r2SCAN meta-GGA predicts that Hf2PdSi2 in Immm has a bare Drude plasma energy of 4.52 eV, a minimum principal-axis bare plasma energy ħω_p,min of 3.79 eV, an energy of the lowest plasmon mode of 18.65 eV, an opaque-surface solar absorptance α_sol of 48 %, a visible transmittance T_vis at a film thickness of 10 nm of 31 % and a hyperbolic window width of 0.00 eV.
r2SCAN meta-GGA gives V6CrGe in Amm2 a bare Drude plasma energy of 3.54 eV, a minimum principal-axis bare plasma energy ħω_p,min of 2.87 eV, an energy of the lowest plasmon mode of 17.47 eV, an opaque-surface solar absorptance α_sol of 38 %, a visible transmittance T_vis at a film thickness of 10 nm of 18 % and a hyperbolic window width of 0.00 eV.